We ran r2SCAN+rVV10 on monoclinic SnGeSTe (Pm) (uniaxial [010] strain of +3%) and found that its first-shell Te bond distance (max.) is 2.937 angstrom and its average transverse strain is -1.153 %.